Computed values

PBE predicts that cubic perovskite Br$_3$CaCs has a unit cell volume (5 atoms) of 192.3 Å³ and a volume per atom of 38.46 Å³.
LDA gives HfRu2TiO8 (space group Cmmm) a unit cell volume of 256.1 Å³ and a number of atoms in the cell of 24.
HSE06+D3 gives Be$_2$CuGaTe$_4$ (space group I$\bar{4}$) a unit cell volume (Z = 2) of 377.0 Å³.
r²SCAN gives B$_2$LaPd$_6$ (space group P6/mmm) a unit cell volume of 149.5 Å³ and a number of formula units Z of 1.
PBEsol predicts that AlCaPt$_2$Sc (space group I$\bar{4}$m2) has a unit cell volume of 200.3 Å³ and a number of formula units Z of 2.
r2SCAN+rVV10 predicts that AgGaHg$_2$Te$_4$ (space group I$\bar{4}$2m) has a unit cell volume (16 atoms) of 520.0 Å³ and a volume per atom of 32.50 Å³.
PBEsol gives CdHg$_2$S$_4$Zn (space group P3m1) a unit cell volume of 189.7 Å³ and a number of atoms in the cell of 8.
PBE gives O$_3$P$_2$ (space group P2$_1$/m) a unit cell volume of 427.0 Å³ and a number of atoms in the cell of 20.
rVV10 gives C$_{18}$H$_{12}$N$_2$Te$_2$ (space group C2) a unit cell volume (Z = 2) of 765.4 Å³ and a volume per atom of 11.26 Å³.
EAM (force field) predicts that Cu (space group Fm$\bar{3}$m) has a unit cell volume of 47.24 Å³ and a number of atoms in the cell of 4.
PBEsol predicts that CsLiO$_4$Os (space group I$\bar{4}$) has a unit cell volume of 294.8 Å³ and a number of atoms in the cell of 14.
r2SCAN+rVV10 gives Hg$_3$O$_{10}$SeTe$_2$ (space group P2$_1$) a unit cell volume (32 atoms) of 479.0 Å³.
r2SCAN+rVV10 predicts that CuGa$_5$Se$_8$ (space group C2) has a unit cell volume (Z = 2) of 657.2 Å³.
r²SCAN gives Ti2WPd (space group Fm-3m) a unit cell volume (Z = 4) of 247.7 Å³.
r2SCAN+SOC predicts that Li2AuSi (space group F-43m) has a unit cell volume of 218.6 Å³ and a number of atoms in the cell of 16.
PET-OMat-S (machine-learned potential) gives AlCu (space group Pmmn) a unit cell volume of 54.33 Å³ and a number of atoms in the cell of 4.
PBEsol predicts that GeMgS$_3$ (space group Pnma) has a unit cell volume of 360.6 Å³ and a number of formula units Z of 4.
HSE06 predicts that GaN (space group P6cc) has a unit cell volume of 337.4 Å³ and a number of formula units Z of 12.
LDA gives GeSi (space group P$\bar{6}$m2) a unit cell volume of 82.36 Å³ and a number of formula units Z of 2.
PET-OMat-S (machine-learned potential) gives Pt$_3$Ta$_4$ (space group P6/mmm) a unit cell volume of 119.4 Å³, a number of formula units Z of 1 and a volume per atom of 17.05 Å³.
r2SCAN+rVV10 gives As$_2$I$_4$ (space group P$\bar{1}$) a unit cell volume of 229.4 Å³, a number of formula units Z of 1 and a volume per atom of 38.24 Å³.
r²SCAN gives OZn (space group R3m) a unit cell volume (hexagonal axes) of 213.9 Å³ and a number of atoms in the cell of 18.
PBE0 predicts that HfO$_3$Zn (space group R$\bar{3}$c) has a unit cell volume (hexagonal axes) of 355.5 Å³ and a number of atoms in the cell of 30.
MACE-MPA-0+D3(BJ) (machine-learned potential) predicts that Cd$_5$Se$_2$Te$_3$ (space group R3m) has a unit cell volume (hexagonal axes, 30 atoms) of 978.4 Å³ and a volume per atom of 32.61 Å³.
r²SCAN gives GeIrTi (space group Ima2) a unit cell volume of 543.6 Å³ and a number of formula units Z of 12.
r2SCAN+rVV10 gives Ag$_3$Ge$_3$P$_6$Sn$_2$ (space group I$\bar{4}$3m) a unit cell volume (56 atoms) of 1154 Å³.
PET-OMAD-S (machine-learned potential) gives Ru$_3$TaTi$_2$ (space group Cmmm) a unit cell volume of 350.7 Å³, a number of atoms in the cell of 24 and a volume per atom of 14.61 Å³.
r2SCAN+rVV10 gives BCuHg$_2$S$_4$ (space group I$\bar{4}$2m) a unit cell volume (Z = 2) of 306.9 Å³.
PET-OMat-S+D3(BJ) (machine-learned potential) predicts that S$_2$Sb$_2$Se (space group R$\bar{3}$m) has a unit cell volume (hexagonal axes) of 372.1 Å³ and a number of formula units Z of 3.
SevenNet-0 (machine-learned potential) gives trigonal Te (space group P3$_2$21) (remark: doubtful: it relaxed to a cell whose proportions differ from the given one's by over 8%) a unit cell volume of 98.21 Å³ and a number of atoms in the cell of 3.
PBEsol predicts that ClCsKO$_2$ (space group Cm) has a unit cell volume (Z = 2) of 265.0 Å³.
PBE gives B$_2$K$_3$Nb$_3$O$_{12}$ (space group P31m) a unit cell volume (Z = 1) of 273.4 Å³ and a volume per atom of 13.67 Å³.